Computed values

With r2SCAN, we obtain for Sr6Ni in Pnma a shear modulus of 8 GPa and a Young modulus of 21 GPa.
With r2SCAN, we obtain for BaSrAuGeSi2 in Fmmm a 5p orbital population per Ba atom (occupied states) of 6.0, an occupied Ba 5p band centre relative to E_F of -13.78 eV, a 5d orbital population per Au atom (occupied states) of 9.7, an occupied Au 5d band centre relative to E_F of -5.27 eV, a 4s orbital population per Ge atom (occupied states) of 1.5 and an occupied Ge 4s band centre relative to E_F of -8.81 eV.
With r2SCAN, we obtain for ZrV2Al5 in I4/mmm an ε_2 at 0.5 eV excluding the intraband (Drude) term of 67, an ε_2 at 0.75 eV excluding the intraband (Drude) term of 48, an ε_2 at 1 eV excluding the intraband (Drude) term of 29, an ε_2 at 1.25 eV excluding the intraband (Drude) term of 24, an ε_2 at 1.5 eV excluding the intraband (Drude) term of 25 and an ε_2 at 2 eV excluding the intraband (Drude) term of 22.
With r2SCAN, we obtain for Ca3Mg4Sn4 in Immm a 44 component of the elastic stiffness tensor in Voigt notation of 31.4 GPa, a 55 component of the elastic stiffness tensor in Voigt notation of 24.9 GPa and a 66 component of the elastic stiffness tensor in Voigt notation of 44.3 GPa.
Calculations on Ca3MoN4 in Pmn2_1 with r2SCAN yield an RMS atomic displacement (N, a axis, 298 K) of 0.088 Å, a b-axis RMS displacement of N at 298 K of 0.087 Å and an rms thermal displacement of N atoms parallel to c at 298 K of 0.097 Å.
Calculations on Ba3GeO in Pnma with r²SCAN and r²SCAN+rVV10 yield a static dielectric constant κ of 34.1.
With r2SCAN, we obtain for Mn3As2 in C2/m a d(log moment)/d(log volume) of 0.53 and a bulk modulus B of 65.0 GPa.
Calculations on CaCdZn2S4 in Amm2 (+1.5% uniaxial strain along [100]) with PET-MAD-S 1.6 (machine-learned potential) yield an average volume per atom of 23.6 Å³ per atom.
With r2SCAN, we obtain for BaAg2 in P6/mmm an ε_2 at 0.5 eV excluding the intraband (Drude) term of 24, an ε_2 at 0.75 eV excluding the intraband (Drude) term of 26, an ε_2 at 1 eV excluding the intraband (Drude) term of 16, an ε_2 at 1.25 eV excluding the intraband (Drude) term of 17, an ε_2 at 1.5 eV excluding the intraband (Drude) term of 23 and an ε_2 at 2 eV excluding the intraband (Drude) term of 11.
With r2SCAN, we obtain for Ag3TiF8 in C222 (remark: elastically unstable) a calculated density of 4.21 g/cm^3.
Calculations on BaSrCd2Hg2 in Imm2 with rMS-RPBEl yield a density of states within about 0.4 eV of the Fermi energy of 0.659 states/eV per atom.
With r²SCAN+rVV10 shifted to the HSE06 gap, we obtain for ScUSe4 in P2/m a calculated absorption onset energy minus bandgap of 0.49 eV, an E_onset (direct absorption, α = 10/μm) of 2.44 eV, a 589 nm absorption coefficient due to k-conserving transitions of 1.9 per μm and a η_max of an ideal 0.5 μm thick solar cell (direct transitions only) of 17.6 %.
Calculations on the (010) surface of NaYbP2S6 in P-1 (outermost layer S, subsurface P) with r²SCAN+rVV10 yield a vacuum work function of 4.63 eV.
With r²SCAN+rVV10 with HSE06 band edges, we obtain for a film of KMgF3(100) on cubic PbTiO3(100) an E_v(film) - E_v(substrate) of -3.78 eV and an E_c(film) - E_c(substrate) of 3.31 eV.
Calculations on the (061) surface of Fe2AlB2 in Cmmm with r2SCAN yield a vacuum work function of 4.58 eV.
Calculations on NSe2 in P1 with r²SCAN and r²SCAN+rVV10 (remark: signs depend on the cell's orientation) yield an electro-optical coefficient r43 of 1.22 pm/V, an electro-optical coefficient r33 of -1.18 pm/V, an electro-optical coefficient r41 of -1.08 pm/V, an electro-optical coefficient r31 of -0.81 pm/V, an electro-optical coefficient r53 of -0.60 pm/V and an electro-optical coefficient r51 of -0.27 pm/V.
With r²SCAN+SOC, we obtain for SrPd2Sb in Pmmn a density of states within about 0.4 eV of the Fermi energy of 0.416 states/eV per atom.
Calculations on Ba3Sb2O8 in R-3m (biaxial ε_∥ = -2.4%, (0001) plane) with r²SCAN+rVV10 yield an average volume per atom of 16.7 Å³ per atom.
With r2SCAN, we obtain for FePd2Pt2 in I4/mmm an unscreened intraband plasma energy of 6.13 eV, a −ε_1/ε_2 at 633 nm of 0.77, a total solar absorptance of an opaque surface of 26 %, a visible transmittance T_vis at a film thickness of 10 nm of 19 % and a mean interband ε″ (800–2500 nm) of 61.
With HSE06, we obtain for KAlSbH in R3m a calculated smallest valence-to-conduction band gap at the same k-point of 2.639 eV.
Calculations on NASICON-type Li3Fe2(PO4)3 with r²SCAN+U yield an rms thermal displacement of O atoms parallel to c at 298 K of 0.097 Å and an O RMS displacement ⊥ c at 298 K of 0.091 Å.
With r²SCAN+rVV10, we obtain for Rh(NH3)3Cl3 in P21/m a 3p orbital population per Cl atom (occupied states) of 5.5 and a mean energy of the filled chlorine 3p states measured from the valence band edge of -2.11 eV.
Calculations on CaCo4Ge6 in I-42m with r2SCAN yield a 3d orbital population per Co atom (occupied states) of 8.0, an occupied Co 3d band centre relative to E_F of -2.17 eV, a 4s orbital population per Ge atom (occupied states) of 1.5, an occupied Ge 4s band centre relative to E_F of -9.08 eV, a 4p orbital population per Ge atom (occupied states) of 2.8 and an occupied Ge 4p band centre relative to E_F of -3.92 eV.
Calculations on Y3WB7 in Cmcm with r2SCAN yield a mean interband ε″ (800–2500 nm) of 24.
Calculations on C7H4N3OTl in P-1 with r²SCAN+rVV10 yield an avg. Bader vol. (Tl) of 28.7 Å³, an avg. Bader vol. (C) of 9.6 Å³, an avg. Bader vol. (O) of 13.1 Å³, an avg. Bader vol. (N) of 16.7 Å³ and an avg. Bader vol. (H) of 6.5 Å³.
Calculations on PbO in Fm-3m with vdW-DF2 yield a G_Hill of 40.11 GPa, a polycrystalline Young's modulus (Hill) of 103.4 GPa, a C11 of 140.7 GPa, a C12 of 51.81 GPa, a C44 of 37.47 GPa and a ν (Hill average) of 0.288.
Calculations on V5Pd in Cmmm with r²SCAN+SOC yield a density of states within about 0.2 eV of the Fermi energy of 0.857 states/eV per atom.
Calculations on VRh3Pt2 in Cmmm with r2SCAN yield an intensity reflection coefficient at 450 nm of 72 %, an intensity reflection coefficient at 550 nm of 74 %, an intensity reflection coefficient at 633 nm of 76 % and an intensity reflection coefficient at 650 nm of 76 %.
Calculations on Sc2BiP in R-3m with r2SCAN yield an average volume per atom of 22.6 Å³ per atom.
With r2SCAN, we obtain for Gd2Re2Si2B in C2/m a formation energy of -0.63 eV per atom.
Calculations on electron transport in Ga(SO4)F in C2/c with HSE06+SOC yield a highest power factor normalised by the relaxation time at 300 K of 3.0 ×10¹⁰ W/(m K² s), a highest power factor normalised by the relaxation time at 600 K of 8.5 ×10¹⁰ W/(m K² s) and a highest power factor normalised by the relaxation time at 900 K of 15 ×10¹⁰ W/(m K² s).
Measurements on CoCl2 (R-3m) find an ordered moment of 3 μB (rhombohedral, for Co, neutron diffraction). With optB86b-vdW, we obtain for CdCl2-type CoCl2 a μ_spin(Co) of 2.48 μ_B.